Computed values

PBEsol+DMFT gives VNi2Si3 (Ibam) an electronic specific heat coefficient of 9.066 mJ/(mol K²). r2SCAN gives Na4IrO4 (#87) a S_vib at 50 K of 14.4 J/(mol K), a S_vib at 100 K of 54.9 J/(mol K), a S_vib at 200 K of 141.3 J/(mol K), a S_vib at 298 K of 209.7 J/(mol K), a S_vib at 600 K of 351.0 J/(mol K) and a S_vib at 1000 K of 461.7 J/(mol K).